compound; symmetry; theory; ER of the wire-grid polarizer (WGP) at 365 nm [dB]; TM transmittance of the wire-grid polarizer at 365 nm [%]
GdCu2In; Fm-3m; Meep, on r2SCAN; 28.3; 65
V3Al2B2; Cmmm; Meep, on r2SCAN; 30.2; 65
W5NiIr4; Pmma; Meep, on r2SCAN; 46.8; 60
MnV2TeO7; P-1; Meep, on r2SCAN with the gap of HSE06; 7.2; 81
HfTaB4; P6/mmm; Meep, on r2SCAN; 27.5; 65
rock-salt PrN; Fm-3m; Meep, on r2SCAN with the gap of HSE06; 12.0; 73